RuMgLaSrO6 (P21)
functional: a learned potential, harmonic, at constant volume, without any electrons' part, on a structure that the potential relaxed and DFT didn't
harmonic heat capacity at 298 K by a learned potential: 195 J/(mol K)

Zn4ZrSc5 (P4/mmm)
functional: r²SCAN
energy above hull: 18 meV/atom
cohesive energy: 3.49 eV/atom
states at Fermi level: 0.86 per eV per atom
unenhanced Sommerfeld coefficient: 20.4 mJ/(mol K²)
density: 4.89 g/cm³

Ba4MgIn3 (P4/mmm)
functional: r²SCAN
energy above hull: 62 meV/atom
cohesive energy: 2.55 eV/atom
states at Fermi level: 0.60 per eV per atom
unenhanced Sommerfeld coefficient: 11.28 mJ/(mol K²)
density: 4.82 g/cm³

Zn9Pd2Ni (P-1)
functional: r²SCAN
energy above hull: 92 meV/atom
cohesive energy: 2.40 eV/atom
states at Fermi level: 0.28 per eV per atom
unenhanced Sommerfeld coefficient: 8.0 mJ/(mol K²)
density: 8.68 g/cm³

PtRh3Cr4 (Pmma)
functional: r²SCAN
cohesive energy: 4.70 eV/atom
states at Fermi level: 0.87 per eV per atom
unenhanced Sommerfeld coefficient: 16.40 mJ/(mol K²)
density: 10.71 g/cm³
formation energy with spin-orbit coupling: -0.208 eV/atom

WC-type NbN (P-6m2)
functional: PBEsol+DMFT
electronic heat capacity coefficient γ: 0.290 mJ/(mol K²)
lab value: NbN (phase not stated): Sommerfeld coefficient 2.6 mJ/(mol K²) (low-temperature specific heat)

Ga2Zr (Cmmm)
functional: r²SCAN
energy above hull: 26 meV/atom
cohesive energy: 4.41 eV/atom
states at Fermi level: 0.31 per eV per atom
unenhanced Sommerfeld coefficient: 2.19 mJ/(mol K²)
density: 7.21 g/cm³

In4Mn4WCr3Mo4 (P-43m)
functional: PBEsol+DMFT
electronic heat capacity coefficient γ: 168.0 mJ/(mol K²)

TmSeO3Cl (Pnma)
functional: r²SCAN
isochoric heat capacity (50 K): 33.6 J/(mol K)
isochoric heat capacity (100 K): 68.4 J/(mol K)
isochoric heat capacity (200 K): 102.6 J/(mol K)
isochoric heat capacity (298 K): 120.0 J/(mol K)
isochoric heat capacity (600 K): 139.8 J/(mol K)
isochoric heat capacity (1000 K): 145.8 J/(mol K)

PdRhTi6 (Cmmm)
functional: r²SCAN
energy above hull: 75 meV/atom
cohesive energy: 5.05 eV/atom
states at Fermi level: 0.84 per eV per atom
unenhanced Sommerfeld coefficient: 15.76 mJ/(mol K²)
density: 6.44 g/cm³

AlNbO3 (P-6m2)
functional: r²SCAN, quasi-harmonic to first order, at constant pressure, with the electrons' part, if any
heat capacity at constant pressure at 300 K by r2SCAN: 85.0 J/(mol K)

BiAgPt4 (F-43m)
functional: r²SCAN
energy above hull: 70 meV/atom
cohesive energy: 4.70 eV/atom
states at Fermi level: 0.75 per eV per atom
unenhanced Sommerfeld coefficient: 10.56 mJ/(mol K²)
density: 16.73 g/cm³

NiVP2O8 (P21/m)
functional: r²SCAN+U
vibrational entropy (100 K): 34 J/(mol K)
vibrational entropy (200 K): 107 J/(mol K)
vibrational entropy (298 K): 174 J/(mol K)
vibrational entropy (600 K): 334 J/(mol K)
vibrational entropy (1000 K): 473 J/(mol K)

amorphous Hf0.62Nb0.38O2.19
functional: r²SCAN+rVV10
remark: a learned potential made the glass
vibrational entropy at 300 K: 2.37 k_B per atom
zero-point energy: 69.8 meV/atom

AlB2-type titanium diboride (TiB2) (P6/mmm)
functional: PBEsol+DMFT
electronic heat capacity coefficient γ: 1.071 mJ/(mol K²)
lab value: Sommerfeld coefficient 1.401 mJ/(mol K²)

ZnCuF4 (C2/c)
functional: r²SCAN
vibrational entropy (50 K): 12.6 J/(mol K)
vibrational entropy (100 K): 42.6 J/(mol K)
vibrational entropy (200 K): 103.2 J/(mol K)
vibrational entropy (298 K): 150.6 J/(mol K)
vibrational entropy (600 K): 246.6 J/(mol K)
vibrational entropy (1000 K): 321.0 J/(mol K)